Calculated properties

formula; space group; case; functional; remark; result
wurtzite gallium(III) nitride; -; (11-20)-plane biaxial strain: +2%; r2SCAN; -; strain normal to the (11-20) plane -1.124 %
CuIr5S8; F-43m; -; r2SCAN; -; "nearest neighbours (Cu–S) 2.30 Å; nearest neighbours (Ir–S) 2.31 Å"
GeRbS3Tl2; C2/m; -; r²SCAN+rVV10; -; distance to the next valence band 0.05 eV
Ca3Fe4P4; I-43m; -; r2SCAN; -; "shear modulus 52.4 GPa; Young's modulus 127 GPa; Poisson ratio 0.21; density 4.25 g/cm³; hydrostatic bulk modulus 72.8 GPa; universal anisotropy index 0.24"
Ge3N4(10-10) [P31c]/ZnTe(110) [F-43m] heterostructure; -; -; r²SCAN+rVV10 with HSE06 band edges; -; "valence offset (film less substrate) -2.12 eV; conduction offset (film less substrate) -0.332 eV"
monoclinic gallia; -; O_i–F_O complex; r2SCAN; "the host may rearrange around F_O–O_i(+1); F_O–O_i(0) has rearranged away from the named sites"; metastable transition level above valence band (+1/0) 1.36 eV
AgMgSr4; P4/mmm; -; MACE-MPA-0 (machine-learned potential); -; lowest optical phonon at the zone centre (negative if imaginary) 37.21 cm⁻¹
CaZrO3(001) [Pnma] on a Ba3V2O8(01-12) [R-3m] substrate; -; -; r²SCAN+rVV10; -; "work of separation 1.16 J/m²; shortest distance across 2.40 Å; interface dipole 0.85 eV"